First-principles data

Cu<sub>3</sub>YLa<sub>2</sub>O<sub>6</sub> (C2/m, no. 12) was studied in GGA-PBEsol, where its volume per atom equals 16.8 Å^3/atom.